First-principles data

compound  space group  case  functional  power factor S²σ at optimal hole doping at 600 K for a relaxation time of 10 fs [μW/(cm K²)]  best-axis power factor S²σ at optimal hole doping at 600 K for a relaxation time of 10 fs [μW/(cm K²)]  peak σS² along the most favourable axis relative to σS² along the least favourable axis at equal p-type doping (600 K)
corrosive sublimate  Cmce  temperature: 600, bands: hse06, doping: 21  Boltzmann transport at a constant relaxation time (r2SCAN's bands fitted to HSE06's, with spin-orbit coupling)  40.8  73.0  5.0